Computed values

With DFT (r2SCAN), we obtain for tetragonal ordered Ga0.75Al0.25P [P-4m2] (under biaxial strain of +1.5% in the (001) plane) a strain perpendicular to the (001) plane of -1.333 %.

With DFT (r2SCAN), we obtain for tetragonal InBa2O3F [P4/nmm] (under biaxial strain of +1% in the (001) plane) a strain perpendicular to the (001) plane of -0.941 %.

With DFT (r2SCAN), we obtain for tetragonal Al4Nb2Lu [I4/mmm] (under biaxial strain of +1% in the (001) plane) a strain perpendicular to the (001) plane of -0.623 %.

Calculations on tetragonal Cu2SrSiS4 [I-42m] (under biaxial strain of +1.2% in the (001) plane) with DFT (r2SCAN) yield a strain perpendicular to the (001) plane of -2.138 %.

With DFT (r2SCAN), we obtain for Ni2Cu2Al [I4/mmm] (-2% biaxial strain in the (001) plane) a strain perpendicular to the (001) plane of 3.946 %.

Calculations on tetragonal CdPb2SSe2 [I4mm] (under biaxial strain of -0.8% in the (001) plane) with DFT (r2SCAN) yield a strain perpendicular to the (001) plane of 0.320 %.